Computed values

We ran GGA-PBEsol on MgNi2In (space group I4/mmm) and found that its volume of the conventional unit cell (8 atoms) is 113.4 Å³.

When C6H5Ag2ClO5S (space group P21/c) is calculated with r2SCAN+rVV10, the cell volume V is 921.6 Å³, the number of atoms in the cell is 80 and the volume per atom is 11.52 Å³.

We ran r²SCAN on NaDyF4 (space group Pnma) and found that its cell volume (24 atoms) is 289.2 Å³.

We ran r2SCAN+D3(BJ)-ATM+SOC on ordered PtCd0.5Zn0.5 (space group P4/mmm) and found that its volume of the unit cell is 61.58 Å³ and its number of atoms in the cell is 4.

When Ba2Sr2ZrW3O6N6 (space group R-3m) is calculated with r2SCAN+rVV10, the cell volume (hexagonal axes) is 793.8 Å³ and the number of atoms in the cell is 60.

We ran r²SCAN on ScNi6Cu6 (space group Immm) and found that its unit cell volume is 308.9 Å³ and its number of formula units Z is 2.

We ran DFT-LDA on SiSn (space group Pmm2) and found that its conventional cell volume is 308.0 Å³, its number of formula units Z is 6 and its volume per atom is 25.67 Å³.

We ran PET-OMAD-S (machine-learned potential) on WAlS4 (space group P21/c) and found that its unit cell volume is 212.5 Å³, its number of formula units Z is 2 and its volume per atom is 17.70 Å³.

We ran GGA-PBE on K3ZnH5 (space group I4/mcm) and found that its cell volume is 643.0 Å³ and its number of formula units Z is 4.

When rock salt InN (space group Fm-3m) is calculated with MACE-MPA-0 (machine-learned potential), the cell volume is 103.5 Å³ and the number of formula units Z is 4.

We ran r2SCAN+rVV10 on NaTaSe2 (space group P-6m2) and found that its cell volume V (4 atoms) is 80.24 Å³.

When Nb4Al3C6 (space group P63/mmc) is calculated with GGA-PBEsol, the unit cell volume (26 atoms) is 287.4 Å³ and the volume per atom is 11.05 Å³.

We ran DFT-LDA on CdHgZnSe3 (space group Imm2) and found that its volume of the unit cell is 307.2 Å³ and its number of formula units Z is 2.

When CO2 (space group Pnma) is calculated with SevenNet-0+D3(BJ) (machine-learned potential), the cell volume V (Z = 4) is 165.3 Å³ and the volume per atom is 13.78 Å³.

We ran GGA-PBE on Mn2NiZn (space group P4/mmm) and found that its unit cell volume is 52.63 Å³ and its number of atoms in the cell is 4.

When BaRu2SiP (space group I4mm) is calculated with r²SCAN, the unit cell volume (Z = 2) is 201.8 Å³ and the volume per atom is 20.18 Å³.

We ran MACE-MPA-0 (machine-learned potential) on Ru3Si (space group P4/mmm) and found that its unit-cell volume (4 atoms) is 52.96 Å³.

When InB3N2P2 (space group P21/m) is calculated with r2SCAN+D3(BJ), the unit cell volume is 221.5 Å³, the number of atoms in the cell is 16 and the volume per atom is 13.84 Å³.

When TaGeNi12Ga2 (space group I4/mmm) is calculated with GGA-PBEsol, the unit cell volume (Z = 2) is 358.7 Å³.

When C24H24N2O2 (space group P-1) is calculated with r2SCAN+rVV10, the unit cell volume (52 atoms) is 466.4 Å³.

We ran MS-PBEl on Mg2Pd6B (space group Fm-3m) and found that its cell volume is 520.5 Å³, its number of atoms in the cell is 36 and its volume per atom is 14.46 Å³.

We ran GGA-PBE on hercynite (FeAl2O4) and found that its unit-cell volume (56 atoms) is 553.3 Å³.

When In3NiSn (space group Cm) is calculated with PET-OMat-S (machine-learned potential), the unit-cell volume (Z = 2) is 236.7 Å³.

We ran GFN1-xTB (tight binding) on ZrGeSi4N8 (space group Pm) and found that its unit cell volume (14 atoms) is 167.5 Å³.